- Cd5Zn3Se6Te2 (R3m), In substituting for Zn (site 1 of 3), 1 in 9: DFT (r2SCAN) (remark: doubtful: the moment doesn't fit the electron count, so bands are partly filled on this k-mesh) net spin magnetisation per cell 0.556 μ_B, largest local magnetic moment (spin contribution) 0.139 μ_B
- ZnO(0001)A on HfSe2(0001): r²SCAN+rVV10 separation work 1.14 J/m², shortest interatomic distance across the interface 1.83 Å, interface dipole potential -0.554 eV
- CuAu-ordered Ga2SbAs (P-4m2), As on Ga's site: r²SCAN+rVV10 with HSE06 band edges (remark: further charges may be stable) donor level (+/0) above E_v 0.27 eV, donor level (+/0) below E_c 0.40 eV
- CoMn5O12 (C2/m): r²SCAN+U+rVV10 in-plane hole mass 3.7 m0, hole DOS effective mass 12 m0, effective density of states for holes at room temperature 1.1e+21 per cm³, energy separation to the next valence band of the same spin 0.00 eV, energy offset to the valence-band maximum of the other spin channel 0.14 eV
- C8H4F4N2O (P-1): r²SCAN+rVV10 E_hull 274 meV per atom, crystal binding energy relative to isolated atoms 5.14 eV/atom, calculated density 1.93 g/cm^3
- TbBi2O4Br (P4/mmm), Bi on Tb's site: r²SCAN with HSE06 band edges (remark: further charges may be stable) N_unpaired (excluding 4f, q = +2) 0.00, N_unpaired (excluding 4f, q = +1) 1, N_unpaired (excluding 4f, q = 0) 0.00
- Sn2Al3CoSc3 (P31m, no. 157), cadmium substitutional on aluminum (Cd_{Al}), 1 out of 9: hybrid DFT (HSE06) energy of substitution 0.68 eV
- Zn9Pd2Sc (R-3m, no. 166): DFT (r2SCAN) optical dielectric constant (real part, 633 nm) -1.6, optical dielectric constant (imaginary part, 633 nm) 22
- NaEuAs2O7 (C2): DFT (r2SCAN) EFG tensor eigenvalue V_zz for Na 1.44 ×10²¹ V/m², (V_xx − V_yy)/V_zz at the Na site 0.33, absolute value of the nuclear quadrupole coupling constant of sodium 3.62 MHz, highest Na NQR frequency 1.84 MHz, EFG tensor eigenvalue V_zz for As 13.4 ×10²¹ V/m², (V_xx − V_yy)/V_zz at the As site 0.07
- Pm-3m BaSnO3(110) on P61 In2Se3(10-10): r²SCAN+rVV10 separation work 0.71 J/m², shortest interatomic distance across the interface 1.85 Å, interface dipole potential -0.50 eV
- Cu2YLaSi2 (P-3m1, no. 164), (10-10)-oriented surface, outermost layer CuSi, subsurface LaY: DFT (r2SCAN) out-of-plane displacement of outer copper atoms (positive away from the slab centre) -0.15 Å, out-of-plane displacement of outer silicon atoms (positive away from the slab centre) -0.15 Å
- YGeTaO6 (P312, no. 149), -3% biaxial strain in (0001), no Poisson relaxation: DFT (r2SCAN) strong-absorption onset (α = 10 μm⁻¹) 5.056 eV, reflectance (589 nm) 12.40 %, real refractive index (589 nm) 2.087, extinction coefficient k at 589 nm 0.000, real refractive index (193 nm) 2.093, extinction coefficient k at 193 nm 0.873
- TaZr2C2 (C2/c, no. 15): DFT (r2SCAN) EFG tensor eigenvalue V_zz for Ta -22.7 ×10²¹ V/m², (V_xx − V_yy)/V_zz at the Ta site 0.64, absolute value of the nuclear quadrupole coupling constant of tantalum 1740 MHz, highest Ta NQR frequency 357 MHz, EFG tensor eigenvalue V_zz for C 0.52 ×10²¹ V/m², (V_xx − V_yy)/V_zz at the C site 0.41
- amorphous LaAlO3, interstitial C, mean over sites: DFT (r2SCAN) (remark: the same calculation in HSE06 failed its lab check; a learned potential made the glass) transition level (2-/4-) above E_v 3.10 eV, transition level (2+/-) above E_v 2.73 eV, transition level (-/4-) above E_v 3.12 eV, transition level (2+/4-) above E_v 2.92 eV
- YAg2Pb2 (I4/mmm): HSE12s calculated E_gap 0.00 eV
- SrAl2O4 (P63), Pm on Sr's site, site 2b at 1/3 2/3 0.48: r²SCAN with HSE06 band edges (remark: further charges may be stable) emission linewidth at room temperature for hole capture by the 0 charge state 0.69 eV